First-principles data

At the HSE06 level, Eu2Pt6Si [#12] shows a density of states within about 0.2 eV of the Fermi energy of 0.494 states/eV per atom, a spin polarization near E_F of 52.70 % and a largest local spin magnetic moment μ_spin of 6.833 μB.

At the r²SCAN level, SrLaIr [#63] shows a density of states within about 0.2 eV of the Fermi energy of 0.712 states/eV per atom, a G_H of 11.89 GPa, an isotropic Young's modulus in the Voigt–Reuss–Hill (VRH) scheme of 32.17 GPa, a ν (Hill average) of 0.353, a polycrystalline longitudinal elastic wave velocity v_l of 2.739 km s⁻¹ and a transverse sound velocity v_t of the polycrystalline aggregate of 1.307 km s⁻¹.

According to optB88-vdW, Pd3SeS5 [#146] ((0001) biaxial strain, ε = -2%) has a density of states within about 0.2 eV of the Fermi energy of 0.300 states/eV per atom.

According to HSEsol, the (100) surface of Pt3Si [Pnma] (8.3 Å film) has a density of states within about 0.2 eV of the Fermi energy of 0.297 states/eV per atom.

According to PBEsol, SrNiAuCd [R3m] (+1.5% biaxial strain in the (11-20) plane) has a density of states within about 0.2 eV of the Fermi energy of 0.479 states/eV per atom, a Fermi velocity averaged over the Fermi surface of 5.270 10⁵ m/s, a strain energy per atom of 2.036 meV per atom and a mean biaxial stress (tension positive) of 0.997 GPa.

According to PBEsol, the (010) surface of WMoSiGe3 [Cm] (9.8 Å film) has a density of states within about 0.2 eV of the Fermi energy of 0.555 states/eV per atom.

At the PBEsol level, TiFeCoIn [#216] (same cell size and shape as TiFeCoAl) shows a density of states within about 0.2 eV of the Fermi energy of 0.227 states/eV per atom, a Fermi velocity averaged over the Fermi surface of 2.538 10⁵ m/s, a G_H of 134.3 GPa, an isotropic Young's modulus in the Voigt–Reuss–Hill (VRH) scheme of 352.9 GPa, a C11 of 468.3 GPa and a C12 of 241.1 GPa.

According to HSE06, Al2Bi2Se5 [#164] (same cell size and shape as In2Bi2Se5) has a density of states within about 0.2 eV of the Fermi energy of 0.198 states/eV per atom.

At the LDA level, HfCo4Zn2Ge [#123] (same cell size and shape as HfRu4Zn2Ge) shows a density of states within about 0.2 eV of the Fermi energy of 0.654 states/eV per atom and a largest local spin magnetic moment μ_spin of 0.000 μB.

According to HSE06, ZnGePAs [#160] has a density of states within about 0.2 eV of the Fermi energy of 0.014 states/eV per atom.

According to PBEsol+U, GdCo2Ge2 [#139] (remark: not the ground state) has a density of states within about 0.2 eV of the Fermi energy of 0.685 states/eV per atom, a spin polarization near E_F of 12.81 % and a largest local spin magnetic moment μ_spin of 7.076 μB.

According to WC, Ti2MoGe6 [C222] (on the lattice of V2MoGe6) has a density of states within about 0.2 eV of the Fermi energy of 0.312 states/eV per atom.

According to mBEEF, TiHfMoC3 [Imm2] has a density of states within about 0.2 eV of the Fermi energy of 0.313 states/eV per atom.

According to LAK, LiTiCu4 [#216] (same cell size and shape as LiZrCu4) has a density of states within about 0.2 eV of the Fermi energy of 0.712 states/eV per atom.

According to AM05+U, AuCuO2 [#166] (same cell size and shape as YCuO2) has a density of states within about 0.2 eV of the Fermi energy of 0.534 states/eV per atom and a Fermi velocity averaged over the Fermi surface of 2.801 10⁵ m/s.

According to PBEsol, a (110) film of Ba3Pd2Ge4 (about 8 Å thick (on the ordered crystal's own axes)) has a density of states within about 0.2 eV of the Fermi energy of 0.673 states/eV per atom.

According to PBEsol, inverse Heusler Fe2CoGe ((110) biaxial strain, ε = -1%) has a density of states within about 0.2 eV of the Fermi energy of 0.467 states/eV per atom, a Fermi velocity averaged over the Fermi surface of 3.832 10⁵ m/s, a spin polarization near E_F of 31.29 %, a largest local spin magnetic moment μ_spin of 2.608 μB, a magnetocrystalline anisotropy energy (positive for an easy axis) of 0.006 meV per atom and an E_MCA/V (easy axis positive) of 0.087 MJ/m³.

According to r²SCAN, LuNi [#221] has a density of states within about 0.2 eV of the Fermi energy of 0.586 states/eV per atom, a Fermi velocity averaged over the Fermi surface of 7.121 10⁵ m/s, a directionally averaged bare plasma frequency of 6.635 eV and a (ρλ)_avg over directions of 7.782 10⁻¹⁶ Ω m².

At the vdW-DF-C09 level, KBiNb2O6 [#121] shows a density of states within about 0.2 eV of the Fermi energy of 0.344 states/eV per atom.

At the LAK level, Ba2Zn2GeSn [#187] (under uniaxial strain of +3% in the [0001] direction) shows a density of states within about 0.2 eV of the Fermi energy of 0.249 states/eV per atom.

At the rVV10 level, AuF2 [Cmce] (-1% uniaxial strain along [001]) shows a density of states within about 0.2 eV of the Fermi energy of 0.533 states/eV per atom, a strain energy per atom of 0.110 meV per atom and an applied uniaxial stress (σ > 0 for tension) of -0.206 GPa.

According to LDA, Ag3Sn2Sb [#123] (same cell size and shape as Cu3Sn2Sb) (remark: doubtful) has a density of states within about 0.2 eV of the Fermi energy of 0.355 states/eV per atom.

According to LDA, TaWCo3Cu [#160] (remark: doubtful: the result may owe much to the strain of another method's geometry) has a density of states within about 0.2 eV of the Fermi energy of 1.606 states/eV per atom, a spin polarization near E_F of -6.54 % and a largest local spin magnetic moment μ_spin of 0.234 μB.

According to HSE06, TiAu2 [#139] ((100) biaxial strain, ε = +2.4%) has a density of states within about 0.2 eV of the Fermi energy of 0.307 states/eV per atom, a spin polarization near E_F of 33.49 %, a largest local spin magnetic moment μ_spin of 0.712 μB, a strain energy per atom of 3.727 meV per atom and a mean biaxial stress (tension positive) of 1.936 GPa.